{"formula": "CsLi2TlTiO4", "sg": "Pbam", "xc": "r2SCAN+rVV10", "magnetic moment [μB/formula unit]": 0.00}